DFT results

formula & space group & functional & remark & result \\
\hline
Au1 Ca1 Sb1 & F$\bar{4}$3m & r²SCAN-L & - & volume of the conventional unit cell 313.3 Å³; number of formula units Z 4 \\
Sn1 Tb5 Te4 & I4/m & GGA-PBEsol & - & unit cell volume 569.4 Å³; number of atoms in the cell 20 \\
Cu5S4 & I-42m & r²SCAN & - & cell volume V 294.3 Å³; number of formula units Z 2 \\
Pb4 S1 Se1 Te2 & Pmm2 & GGA-PBE & - & cell volume V 255.0 Å³; number of atoms in the cell 8 \\
rock-salt LaN & Fm-3m & GGA-PBEsol & - & unit cell volume (8 atoms) 144.6 Å³ \\
SrRuO3 & P63/mmc & r²SCAN & - & unit-cell volume 372.1 Å³; number of formula units Z 6; volume per atom 12.40 Å³ \\
InGa2N2As & P3m1 & r²SCAN & - & unit-cell volume 97.51 Å³; number of formula units Z 1 \\
1T-PdSe$_2$ & - & optB88-vdW & - & cell volume (3 atoms) 63.24 Å³; volume per atom 21.08 Å³ \\
Cd1 Mg1 S6 Zn4 & P3m1 & GGA-PBEsol & - & unit-cell volume (12 atoms) 247.5 Å³ \\
C2 W1 Zr1 & P$\bar{6}$m2 & MACE-MPA-0 (machine-learned potential) & - & unit-cell volume 46.38 Å³; number of atoms in the cell 4 \\
LaMnCoGe2 & I-4m2 & GGA-PBE & not the ground state; doubtful & conventional cell volume 179.8 Å³; number of formula units Z 2 \\
C1 Ga4 N2 O1 & I$\bar{4}$2m & r²SCAN & - & unit cell volume 189.0 Å³; number of atoms in the cell 16 \\